Simulation summary

r²SCAN predicts that a neutral Cu vacancy in orthorhombic CuSrO2 (Cu-rich) has a unrelaxed formation energy of 3.25 eV and a change of net moment of 1 μB.

r²SCAN predicts that a neutral Y vacancy in VYB4 (space group Pbam, No. 55) (Y-rich) has a unrelaxed formation energy of 6.19 eV and a change of net moment of 0.0 μB.

r²SCAN predicts that a neutral Al vacancy in Al2Pt5Y (space group I4/mmm, No. 139) (Al-rich) has a unrelaxed formation energy of 2.60 eV and a change of net moment of 0.0 μB.

r²SCAN predicts that a neutral H vacancy in neodymium oxyhydride (space group P4/nmm, No. 129) (H-rich) has a unrelaxed formation energy of 1.67 eV.

r²SCAN+rVV10 predicts that a neutral Si vacancy in InSiTe (space group R-3m) (Si-rich) has a unrelaxed formation energy of 3.54 eV.

r²SCAN gives a neutral Ni vacancy in ullmannite (nickel antimony sulfide) (Ni-rich) a unrelaxed formation energy of 1.36 eV and a change of net moment of 0.0 μB.

r²SCAN predicts that a neutral Cd vacancy in Sn2CdBeP4 (space group I-4, No. 82) (Cd-rich) has a unrelaxed formation energy of 3.47 eV.

r²SCAN gives a neutral In vacancy in IrIn6O12 (space group R-3, No. 148) (In-rich) a unrelaxed formation energy of 9.80 eV and a change of net moment of 1 μB.

r²SCAN gives a neutral Zn vacancy in Zn12Y (space group I4/mmm, No. 139) (site 8f at 0.25 0.25 0.25, Zn-rich) a unrelaxed formation energy of 1.00 eV.

r²SCAN gives a neutral Al vacancy in Al8Cu4Pr (space group I4/mmm, No. 139) (site 8j at 0.28 0.5 0, Al-rich) a unrelaxed formation energy of 0.91 eV and a change of net moment without 4f moments of 0.0 μB.

r²SCAN predicts that a neutral Al vacancy in Al2Nb3N (space group P4_132, No. 213) (Al-rich) has a unrelaxed formation energy of 2.78 eV and a change of net moment of 0.0 μB.

r²SCAN gives a neutral Zr vacancy in Zr3CN2 (space group Immm, No. 71) (site 2a at 0 0 0, Zr-rich) a unrelaxed formation energy of 5.41 eV and a change of net moment of 0.0 μB.

r²SCAN predicts that a neutral La vacancy in La4O4Se2S (space group Amm2, No. 38) (site 2b at 0.5 0 0.02, La-rich) has a unrelaxed formation energy of 13.04 eV.

r²SCAN predicts that a neutral Ga vacancy in ordered Sc0.25Ga0.75N (space group Cm, No. 8) (site 2a at 0.75 0 0.42, Ga-rich) has a unrelaxed formation energy of 8.01 eV and a change of net moment of 3 μB.

r²SCAN+U predicts that a neutral Ba vacancy in 6H-perovskite Ir2NiBa3O9 (site 2b at 0 0 0.25, Ba-rich) has a unrelaxed formation energy of 7.94 eV and a change of net moment of 2 μB.

r²SCAN gives a neutral Y vacancy in alpha-TiY2O5 (site 4c at 0.14 0.25 0.56, Y-rich) a unrelaxed formation energy of 15.67 eV and a change of net moment of 1 μB.